Crystal  Space group  System  Functional  Anharmonicity measure σ^A at 600 K without zero-point motion (SCPH, r2SCAN-corrected potential)
Rb2KBi  P63/mmc  temperature: 600  self-consistent phonons (a learned potential corrected by r²SCAN+rVV10, on DFT's structure as the potential relaxed it when warm)  0.45